{"compound": "DyIS", "space_group": "Pmmn, #59", "method": "r²SCAN+rVV10", "vibrational entropy (50 K) [J/(mol K)]": 24.6, "vibrational entropy (100 K) [J/(mol K)]": 54.0, "vibrational entropy (200 K) [J/(mol K)]": 96.0, "vibrational entropy (298 K) [J/(mol K)]": 123.6, "vibrational entropy (600 K) [J/(mol K)]": 174.6, "vibrational entropy (1000 K) [J/(mol K)]": 212.4}
{"compound": "CsSnSe3", "space_group": "P-1", "method": "r²SCAN+rVV10", "vibrational entropy (50 K) [J/(mol K)]": 50.0, "vibrational entropy (100 K) [J/(mol K)]": 106.0, "vibrational entropy (200 K) [J/(mol K)]": 180.5, "vibrational entropy (298 K) [J/(mol K)]": 228.0, "vibrational entropy (600 K) [J/(mol K)]": 313.5, "vibrational entropy (1000 K) [J/(mol K)]": 377.0}
{"compound": "niobium oxytrifluoride (NbOF3)", "space_group": "Aem2, #39", "method": "r²SCAN+rVV10", "vibrational entropy (50 K) [J/(mol K)]": 8.5, "vibrational entropy (100 K) [J/(mol K)]": 32.0, "vibrational entropy (200 K) [J/(mol K)]": 78.0, "vibrational entropy (298 K) [J/(mol K)]": 114.5, "vibrational entropy (600 K) [J/(mol K)]": 191.0, "vibrational entropy (1000 K) [J/(mol K)]": 252.0}
{"compound": "IrTe6Cl3", "space_group": "R-3c", "method": "r²SCAN+rVV10", "vibrational entropy (50 K) [J/(mol K)]": 69, "vibrational entropy (100 K) [J/(mol K)]": 173, "vibrational entropy (200 K) [J/(mol K)]": 321, "vibrational entropy (298 K) [J/(mol K)]": 416, "vibrational entropy (600 K) [J/(mol K)]": 587, "vibrational entropy (1000 K) [J/(mol K)]": 714}